Computed values

wurtzite MgSe, substitutional Al on the Mg site, in the growth regime where the defect forms most readily / r2SCAN+rVV10 with HSE06 band edges (remark: further charges may be stable) / formation energy with Fermi level in mid gap: -0.28 eV
Ag$_{2}$Se$_{4}$SiZn (I$\bar{4}$), interstitial H, in the growth regime where the defect forms most readily / r2SCAN with HSE06 band edges / formation energy with Fermi level in mid gap: 1.59 eV
wurtzite OZn (P6$_{3}$mc), substitutional Ga on the Zn site, in the growth regime where the defect forms most readily / r2SCAN with HSE06 band edges (remark: further charges may be stable) / formation energy with Fermi level in mid gap: -1.24 eV
GaMgO$_{4}$Sc (Imma), substitutional F on the O site, lattice site 8h, frac. coords 0 0.01 0.25, in the growth limit where the defect forms most readily / r2SCAN with HSE06 band edges (remark: further charges may be stable) / formation energy with Fermi level in mid gap: -0.27 eV
wurtzite ZnTe (P63mc), O on Te's site, in the growth that favours it most / r2SCAN+rVV10 with HSE06 band edges / formation energy with Fermi level in mid gap: 1.75 eV
CaO$_{6}$Y$_{2}$Zr (R3), substitutional Al on the Zr site, in the growth regime where the defect forms most readily / r2SCAN with HSE06 band edges (remark: further charges may be stable) / formation energy with Fermi level in mid gap: 0.78 eV
1T-S$_{2}$Zr, substitutional O on the S site, in the growth regime where the defect forms most readily / r2SCAN+rVV10 with HSE06 band edges / formation energy with Fermi level in mid gap: 0.71 eV
Cs2Rb3Br5 (C2/m), Br vacancy, site 2d at 0 0.5 0.5, in the growth that favours it most / r2SCAN+rVV10 with HSE06 band edges / formation energy with Fermi level in mid gap: -1.94 eV